DFT results

r2SCAN+rVV10 with HSE06 band edges predicts that a MoSSe/WTeSe van der Waals heterostructure (remark: this method failed a lab check: barrier for holes) has a band offset VBM(WTeSe) − VBM(MoSSe) of 0.196 eV.